crystal  symmetry  case  functional  average surface stress (f_xx + f_yy)/2 (positive in tension) [N/m]
GdTe2 (gadolinium ditelluride)  P4/nmm  (100) surface, terminated by GdTe2 over GdTe2  r²SCAN+rVV10  0.8